First-principles data

When a H interstitial in UNiGa (space group P-62m) is calculated with r2SCAN, the Eb of one added H atom is -0.13 eV, the ΔV on adding one H atom is 3.2 Å3 and the change in total cell magnetisation on addition of one hydrogen atom is 0.04 μ_B.